Simulation summary

Task: estimate the phonons at Γ and the response to a field (r²SCAN+rVV10) result for In4Se3S (Cm) (temperature: 900, bands: hse06, carriers: electrons, doping: 19).
Answer: static dielectric constant used in AMSET 9.4 and effective polar-mode energy Epo 29 meV